Simulation summary

Within r²SCAN, Sr2GdCu2RuO8 (P4/mbm) is found to have a constant-volume heat capacity (Cv, 50 K) of 55 J/(mol K), a constant-volume heat capacity (Cv, 100 K) of 140 J/(mol K), a constant-volume heat capacity (Cv, 200 K) of 242 J/(mol K), a constant-volume heat capacity (Cv, 298 K) of 288 J/(mol K), a constant-volume heat capacity (Cv, 600 K) of 332 J/(mol K) and a constant-volume heat capacity (Cv, 1000 K) of 343 J/(mol K). Within r²SCAN, CoVAs (Pnma) is found to have a constant-volume heat capacity (Cv, 50 K) of 9.3 J/(mol K), a constant-volume heat capacity (Cv, 100 K) of 34.8 J/(mol K), a constant-volume heat capacity (Cv, 200 K) of 60.0 J/(mol K), a constant-volume heat capacity (Cv, 298 K) of 67.5 J/(mol K), a constant-volume heat capacity (Cv, 600 K) of 72.9 J/(mol K) and a constant-volume heat capacity (Cv, 1000 K) of 74.1 J/(mol K). Ti4O5 (I4/m) was studied in r2SCAN+U, where its constant-volume heat capacity (Cv, 50 K) equals 10.8 J/(mol K), its constant-volume heat capacity (Cv, 100 K) equals 53.1 J/(mol K), its constant-volume heat capacity (Cv, 200 K) equals 132.3 J/(mol K), its constant-volume heat capacity (Cv, 298 K) equals 172.8 J/(mol K), its constant-volume heat capacity (Cv, 600 K) equals 209.7 J/(mol K) and its constant-volume heat capacity (Cv, 1000 K) equals 218.7 J/(mol K). ThSe3 (P2_1/m) was studied in r2SCAN+rVV10, where its constant-volume heat capacity (Cv, 50 K) equals 42.4 J/(mol K), its constant-volume heat capacity (Cv, 100 K) equals 74.0 J/(mol K), its constant-volume heat capacity (Cv, 200 K) equals 91.6 J/(mol K), its constant-volume heat capacity (Cv, 298 K) equals 96.0 J/(mol K), its constant-volume heat capacity (Cv, 600 K) equals 98.8 J/(mol K) and its constant-volume heat capacity (Cv, 1000 K) equals 99.6 J/(mol K). Within r²SCAN, GaIrFeHf (F-43m) is found to have a constant-volume heat capacity (Cv, 50 K) of 24.4 J/(mol K), a constant-volume heat capacity (Cv, 100 K) of 63.2 J/(mol K), a constant-volume heat capacity (Cv, 200 K) of 88.0 J/(mol K), a constant-volume heat capacity (Cv, 298 K) of 94.4 J/(mol K), a constant-volume heat capacity (Cv, 600 K) of 98.4 J/(mol K) and a constant-volume heat capacity (Cv, 1000 K) of 99.2 J/(mol K). Ba2ErCu3O6 (P4/mmm) was studied in r²SCAN, where its constant-volume heat capacity (Cv, 50 K) equals 65 J/(mol K), its constant-volume heat capacity (Cv, 100 K) equals 140 J/(mol K), its constant-volume heat capacity (Cv, 200 K) equals 220 J/(mol K), its constant-volume heat capacity (Cv, 298 K) equals 254 J/(mol K), its constant-volume heat capacity (Cv, 600 K) equals 286 J/(mol K) and its constant-volume heat capacity (Cv, 1000 K) equals 294 J/(mol K). orthorhombic PbCl2 was studied in r2SCAN+rVV10, where its constant-volume heat capacity (Cv, 50 K) equals 35.1 J/(mol K), its constant-volume heat capacity (Cv, 100 K) equals 57.9 J/(mol K), its constant-volume heat capacity (Cv, 200 K) equals 69.6 J/(mol K), its constant-volume heat capacity (Cv, 298 K) equals 72.3 J/(mol K), its constant-volume heat capacity (Cv, 600 K) equals 74.1 J/(mol K) and its constant-volume heat capacity (Cv, 1000 K) equals 74.7 J/(mol K). In the lab, it shows a heat capacity of 18.35 cal/(mol K) (298 K). MnCaO3 (R-3) was studied in r2SCAN+U, where its constant-volume heat capacity (Cv, 50 K) equals 9.0 J/(mol K), its constant-volume heat capacity (Cv, 100 K) equals 31.0 J/(mol K), its constant-volume heat capacity (Cv, 200 K) equals 71.0 J/(mol K), its constant-volume heat capacity (Cv, 298 K) equals 93.0 J/(mol K), its constant-volume heat capacity (Cv, 600 K) equals 115.0 J/(mol K) and its constant-volume heat capacity (Cv, 1000 K) equals 121.0 J/(mol K). Ga3Ni2 (P-3m1) was studied in r²SCAN, where its constant-volume heat capacity (Cv, 50 K) equals 29.0 J/(mol K), its constant-volume heat capacity (Cv, 100 K) equals 75.5 J/(mol K), its constant-volume heat capacity (Cv, 200 K) equals 108.0 J/(mol K), its constant-volume heat capacity (Cv, 298 K) equals 116.5 J/(mol K), its constant-volume heat capacity (Cv, 600 K) equals 122.5 J/(mol K) and its constant-volume heat capacity (Cv, 1000 K) equals 124.0 J/(mol K). Within r2SCAN+rVV10, ordered MgTe0.8Se0.2 (P3m1) is found to have a constant-volume heat capacity (Cv, 50 K) of 18.0 J/(mol K), a constant-volume heat capacity (Cv, 100 K) of 31.4 J/(mol K), a constant-volume heat capacity (Cv, 200 K) of 43.2 J/(mol K), a constant-volume heat capacity (Cv, 298 K) of 46.6 J/(mol K), a constant-volume heat capacity (Cv, 600 K) of 49.0 J/(mol K) and a constant-volume heat capacity (Cv, 1000 K) of 49.6 J/(mol K). CuCr4GeS8 (F-43m) was studied in r²SCAN, where its constant-volume heat capacity (Cv, 50 K) equals 49 J/(mol K), its constant-volume heat capacity (Cv, 100 K) equals 151 J/(mol K), its constant-volume heat capacity (Cv, 200 K) equals 270 J/(mol K), its constant-volume heat capacity (Cv, 298 K) equals 309 J/(mol K), its constant-volume heat capacity (Cv, 600 K) equals 339 J/(mol K) and its constant-volume heat capacity (Cv, 1000 K) equals 346 J/(mol K). Zn3(AsO4)2·4H2O (P-1) was studied in r²SCAN, where its constant-volume heat capacity (Cv, 50 K) equals 65 J/(mol K), its constant-volume heat capacity (Cv, 100 K) equals 162 J/(mol K), its constant-volume heat capacity (Cv, 200 K) equals 290 J/(mol K), its constant-volume heat capacity (Cv, 298 K) equals 368 J/(mol K), its constant-volume heat capacity (Cv, 600 K) equals 480 J/(mol K) and its constant-volume heat capacity (Cv, 1000 K) equals 535 J/(mol K).